spinel Ni2GeO4 was studied in r2SCAN+U, where its ν of the most intense IR absorption equals 656 cm-1, its band strength A of the most intense infrared absorption equals 1980 km/mol per formula unit, its summed intensity of all IR-active modes per unit volume equals 57.16 km/mol per Å³, its relative contribution of the strongest band to the total infrared intensity equals 50 % and its maximum phonon frequency ω_max at the Gamma point (no NAC) equals 755 cm-1.